Computed values

[r2SCAN+rVV10] BaSnS2 (space group Pmn21): conventional cell volume = 227.7 Å³, number of atoms in the cell = 8
[DFT (PBEsol)] Ge3Sn4Si (space group Cm): conventional cell volume = 448.9 Å³, number of formula units Z = 2, volume per atom = 28.06 Å³
[r2SCAN+U] MgFeVMo3O14 (space group P1): conventional cell volume (20 atoms) = 290.8 Å³, volume per atom = 14.54 Å³
[r2SCAN+D3(BJ)] KZrO3 (space group C2/m): conventional cell volume (Z = 4) = 286.6 Å³
[PET-OMAD-S (machine-learned potential)] ZrNb3C4 (space group Pm-3m): conventional cell volume (Z = 1) = 91.16 Å³
[r2SCAN+rVV10+SOC] PdPtF6 (space group R-3): conventional cell volume (hexagonal axes) = 306.4 Å³, number of atoms in the cell = 24
[DFT (PBEsol)] FePdNi2B2 (space group Fmm2): conventional cell volume (24 atoms) = 224.9 Å³, volume per atom = 9.370 Å³
[r2SCAN meta-GGA] Na2ZrSnS4 (space group Cmmm): conventional cell volume (Z = 2) = 340.3 Å³
[r2SCAN meta-GGA] RbK2Cu3AsP (space group R3m): conventional cell volume (hexagonal axes) = 585.3 Å³, number of atoms in the cell = 24
[MACE-MPA-0 (machine-learned potential)] Mo5Ag (space group P2/m): conventional cell volume (Z = 1) = 96.27 Å³
[DFT (PBE)] Ba2TiSnO6 (space group P4mm): conventional cell volume = 139.9 Å³, number of atoms in the cell = 10
[r2SCAN meta-GGA] VMn3 (space group Pm-3m): conventional cell volume (Z = 1) = 44.65 Å³
[r2SCAN meta-GGA] MgZr2Ti (space group P4/mmm): conventional cell volume (Z = 1) = 86.53 Å³
[rev-vdW-DF2] Sn3Ge8Pb (space group P3m1): conventional cell volume = 346.3 Å³, number of formula units Z = 1, volume per atom = 28.86 Å³
[r2SCAN+rVV10] Cu3TaTe3Se (space group R3m): conventional cell volume (hexagonal axes, Z = 3) = 597.6 Å³
[DFT (PBEsol)] eta-Cu2In: conventional cell volume = 88.04 Å³, number of formula units Z = 2, volume per atom = 14.67 Å³